Computed values

Formula; Space group; Case; Functional; n-type Seebeck coefficient S (n = 10²⁰ cm⁻³, T = 300 K, scattering rate ∝ DOS) [μV K⁻¹]; Thermopower at p = 10²⁰ cm⁻³ and T = 300 K with a scattering rate proportional to the density of states [μV K⁻¹]
Sr3LaP3; Cc; temperature: 300, doping: 20; scattering in proportion to the density of states in r2SCAN with spin-orbit coupling; -284; 49
Sr₂CaMgSn₂; P4̄m2, no. 115; temperature: 300, doping: 20; scattering in proportion to the density of states in r2SCAN with spin-orbit coupling; -111; 25
SnGeI4; P21; temperature: 300, doping: 20; scattering in proportion to the density of states in r2SCAN with spin-orbit coupling; -179; 121